First-principles data

crystal & space group & functional & remark & result \\
\hline
SiSe2 & C2221 & DFT (LDA) & - & cell volume V (Z = 8) 642.7 Å³; volume per atom 26.78 Å³ \\
TaPt2 & Cmcm & PET-OMat-S (machine-learned potential) & doubtful & cell volume V (Z = 4) 197.3 Å³; volume per atom 16.44 Å³ \\
CHONS & No. 2 & r2SCAN+D4 & - & cell volume V (20 atoms) 257.4 Å³ \\
NbNaS$_{2}$ & No. 187 & MACE-MPA-0+D3(BJ) (machine-learned potential) & - & cell volume V 70.61 Å³; number of formula units Z 1 \\
FrRb2Br3 & P-3m1 & DFT-HSE06 & - & cell volume V (6 atoms) 274.0 Å³ \\
ScAg2Al3 & P6/mmm & PET-OMat-S (machine-learned potential) & - & cell volume V 109.6 Å³; number of atoms in the cell 6 \\
RuGd$_{7}$I$_{12}$ & No. 148 & r2SCAN+rVV10 & - & cell volume V (hexagonal axes) 2213 Å³; number of formula units Z 3 \\
Si$_{8}$BC$_{6}$N & No. 111 & DFT-r2SCAN & - & cell volume V 167.5 Å³; number of formula units Z 1 \\
OsCePN & No. 129 & DFT-r2SCAN & - & cell volume V (8 atoms) 131.8 Å³; volume per atom 16.48 Å³ \\
NiCo$_{3}$Pt & No. 160 & EAM (force field) & - & cell volume V (hexagonal axes, Z = 3) 177.7 Å³ \\
tin sesquisulfide (Sn$_{2}$S$_{3}$) & No. 12 & DFT (LDA) & - & cell volume V (10 atoms) 215.6 Å³ \\
AgCu$_{3}$Rb$_{2}$Fr$_{2}$Te$_{4}$ & No. 8 & HSEsol & - & cell volume V (Z = 2) 788.0 Å³; volume per atom 32.83 Å³ \\
K5NCl2 & R-3m & DFT-PBEsol & - & cell volume V (hexagonal axes) 721.6 Å³; number of atoms in the cell 24 \\
CaFe3O5 & Cmcm & DFT-r2SCAN & - & cell volume V (Z = 4) 382.4 Å³ \\
PtRuV$_{2}$ & No. 65 & DFT-r2SCAN & - & cell volume V (16 atoms) 220.4 Å³ \\
CuGe$_{2}$SiP$_{4}$ & No. 121 & DFT-r2SCAN & - & cell volume V 305.9 Å³; number of formula units Z 2 \\
Ti$_{2}$Pt$_{2}$Li$_{2}$O$_{9}$ & No. 165 & DFT-r2SCAN & - & cell volume V (Z = 2) 312.6 Å³; volume per atom 10.42 Å³ \\
BiPd$_{6}$Pm & No. 123 & DFT-r2SCAN & - & cell volume V 140.3 Å³; number of formula units Z 1 \\
Ba1 Mn1 P2 Rh1 & I-4m2 & DFT (LDA) & - & cell volume V 181.7 Å³; number of formula units Z 2 \\
Ag2FeBr4 & Cmmm & HISS & - & cell volume V 380.0 Å³; number of formula units Z 2; volume per atom 27.14 Å³ \\
YLa$_{3}$O$_{4}$Br$_{2}$I$_{2}$ & No. 107 & r2SCAN+D3(BJ)-ATM & - & cell volume V 569.9 Å³; number of formula units Z 2; volume per atom 23.75 Å³ \\
Ni$_{6}$TaTi & No. 187 & DFT-r2SCAN & - & cell volume V 93.68 Å³; number of atoms in the cell 8 \\
MoHfTiSi$_{6}$ & No. 3 & DFT-PBEsol & - & cell volume V (9 atoms) 128.0 Å³; volume per atom 14.22 Å³ \\
SnTi$_{2}$Ca$_{2}$O$_{8}$ & No. 12 & SevenNet-0 (machine-learned potential) & - & cell volume V 344.3 Å³; number of formula units Z 2 \\